Simulation summary

Q: What does DFT (PBEsol) give for RuPdSrGe2 (#119) (cell parameters taken from SrNiRuGe2)?
A: The out-of-plane (c-axis) ρλ product is 15.02 10⁻¹⁶ Ω m².

Q: What does DFT (r2SCAN) give for Cu3Te2 (#99) (cell parameters taken from Ag3Te2) (remark: doubtful: a control may not isolate what it is meant to, or may not be quite as described)?
A: The out-of-plane (c-axis) ρλ product is 100.4 10⁻¹⁶ Ω m².

Task: estimate the DFT (r2SCAN) result for Al3Pd2Nb (#123).
Answer: out-of-plane (c-axis) ρλ product 13.23 10⁻¹⁶ Ω m²